{"formula": "CaNpP2", "sg": "No. 166", "xc": "r²SCAN", "unit cell volume (hexagonal axes) [Å³]": 288.4, "number of atoms in the cell": 12}
{"formula": "CuCoSe2", "sg": "No. 115", "xc": "r2SCAN+rVV10", "remark": "not the ground state; doubtful", "cell volume [Å³]": 78.18, "number of formula units Z": 1}
{"formula": "NaSb4I12Br7Cl24", "sg": "No. 1", "xc": "rev-vdW-DF2", "unit cell volume [Å³]": 1590, "number of formula units Z": 1, "volume per atom [Å³]": 33.13}
{"formula": "C14 Laves phase NbFe2", "sg": "P63/mmc", "xc": "r2SCANh", "unit-cell volume [Å³]": 168.7, "number of formula units Z": 4}
{"formula": "Pt2SbS6", "sg": "No. 12", "xc": "r2SCAN+rVV10", "cell volume (18 atoms) [Å³]": 373.5}
{"formula": "Nb3Pd", "sg": "No. 65", "xc": "HSE12", "cell volume (8 atoms) [Å³]": 135.1, "volume per atom [Å³]": 16.89}
{"formula": "CdInBiTe", "sg": "No. 160", "xc": "r²SCAN", "unit cell volume (hexagonal axes) [Å³]": 444.0, "number of formula units Z": 3}
{"formula": "CaLa2Hg3", "sg": "No. 123", "xc": "r2SCAN+SOC", "unit cell volume [Å³]": 170.4, "number of atoms in the cell": 6}
{"formula": "Mo2RhPt", "sg": "P4mm", "xc": "r²SCAN", "conventional cell volume (Z = 1) [Å³]": 60.11}
{"formula": "zirconium (Zr)", "sg": "No. 225", "xc": "HSE", "cell volume [Å³]": 93.38, "number of atoms in the cell": 4}
{"formula": "InGa2As3", "sg": "No. 156", "xc": "GGA-PBEsol", "unit-cell volume [Å³]": 148.2, "number of atoms in the cell": 6}
{"formula": "CuGeF6", "sg": "No. 143", "xc": "SevenNet-0 (machine-learned potential)", "cell volume [Å³]": 306.9, "number of formula units Z": 3, "volume per atom [Å³]": 12.79}
{"formula": "RbCaHfNbO6", "sg": "No. 216", "xc": "MACE-MPA-0 (machine-learned potential)", "unit-cell volume (40 atoms) [Å³]": 552.0}
{"formula": "Ag2Tl2S3Se", "sg": "No. 1", "xc": "r²SCAN", "unit cell volume [Å³]": 212.0, "number of formula units Z": 1}
{"formula": "RaBe2AsP", "sg": "No. 63", "xc": "GGA-PBEsol", "cell volume V (20 atoms) [Å³]": 381.1, "volume per atom [Å³]": 19.05}
{"formula": "CaIn2Bi", "sg": "No. 119", "xc": "r2SCAN+rVV10", "conventional cell volume (Z = 2) [Å³]": 220.0}